First-principles data

Q: What does DFT-r2SCAN give for the thallium palladium fluoride TlPdF6 (space group P-1, no. 2)?
A: The mean combined spin moment of each Pd atom and the polarization it induces is 1 μ_B.

Q: What does r²SCAN+rVV10 with HSE06 band edges give for Pm-3m VRh3(100) on Pmc21 AlGaN2(100) [wurtzite (11-20)] (remark: this method failed a lab check: a barrier's change between two metals on one substrate)?
A: The n-type barrier height is 1.85 eV and the p-type barrier height is 2.54 eV.

Q: What does DFT-r2SCAN give for Al4SiO8 (space group C2/m, no. 12)?
A: The minimum Si–O interatomic distance is 1.72 Å and the minimum Al–O interatomic distance is 1.74 Å.

Q: What does DFT-r2SCAN give for the Y-Cu-Sn compound Y2Cu2Sn (space group Immm, no. 71)?
A: The bandgap calculated with spin–orbit coupling (SOC) is 0.00 eV.